When ZnBeSe2 [I-42d] is calculated with first-order quasi-harmonic phonons in HSE06 (with r2SCAN's k-mesh correction), the α_L (directional avg., 300 K, HSE06) is 8.0 ×10⁻⁶ K⁻¹, the mean linear thermal expansion coefficient from 300 to 1000 K calculated with HSE06 is 9.2 ×10⁻⁶ K⁻¹, the HSE06 Grüneisen parameter γ at 300 K is 0.92, the HSE06-calculated thermal pressure slope α_V·K_T at 300 K is 1.66 MPa/K, the HSE06-calculated bulk modulus in the Reuss approximation at T = 300 K is 68.4 GPa and the C_p(300 K) from HSE06 is 88.0 J/(mol K).
When OsGa3 [P42/mnm] is calculated with first-order quasi-harmonic phonons in HSE06 (with r2SCAN's k-mesh correction), the α_L (directional avg., 300 K, HSE06) is 5.6 ×10⁻⁶ K⁻¹, the mean linear thermal expansion coefficient from 300 to 1000 K calculated with HSE06 is 6.0 ×10⁻⁶ K⁻¹, the HSE06 Grüneisen parameter γ at 300 K is 1.04, the HSE06-calculated thermal pressure slope α_V·K_T at 300 K is 2.27 MPa/K, the HSE06-calculated bulk modulus in the Reuss approximation at T = 300 K is 133.3 GPa and the C_p(300 K) from HSE06 is 94.4 J/(mol K).
When the magnesium cadmium oxide Mg₂CdO₃ [Cmc2₁] is calculated with first-order quasi-harmonic phonons in HSE06 (with r2SCAN's k-mesh correction), the α_L (directional avg., 300 K, HSE06) is 4.9 ×10⁻⁶ K⁻¹, the mean linear thermal expansion coefficient from 300 to 1000 K calculated with HSE06 is 6.7 ×10⁻⁶ K⁻¹, the HSE06 Grüneisen parameter γ at 300 K is 0.70, the HSE06-calculated thermal pressure slope α_V·K_T at 300 K is 1.68 MPa/K, the HSE06-calculated bulk modulus in the Reuss approximation at T = 300 K is 113.7 GPa and the C_p(300 K) from HSE06 is 115.8 J/(mol K).